Task: estimate the r2SCAN+D4 result for trigonal IrTeCl in P-3, no. 147.
Answer: ρ_calc 8.20 g/cm^3 and formation energy with respect to competing phases 89 meV per atom

Task: estimate the r2SCAN meta-GGA result for rhombohedral Re5Ru2B4 in R-3m, no. 166.
Answer: ρ_calc 15.41 g/cm^3, cohesive energy 7.06 eV atom⁻¹ and DOS at the Fermi level 0.392 per eV per atom